DFT results

Crystal  Space group  Theory  Result
Nb6IrAs  Pm-3  r2SCAN  volume of the unit cell 136.2 Å³; number of atoms in the cell 8
C2MnMo3Sn2  P3m1  PET-OMat-S (machine-learned potential)  volume of the conventional unit cell 114.5 Å³; number of formula units Z 1; volume per atom 14.31 Å³
CuLa3  P4/mmm  r2SCAN  unit-cell volume (4 atoms) 122.5 Å³
Fe3Ni3Pt2  R3m  PET-OMat-S (machine-learned potential)  conventional cell volume (hexagonal axes) 304.1 Å³; number of formula units Z 3; volume per atom 12.67 Å³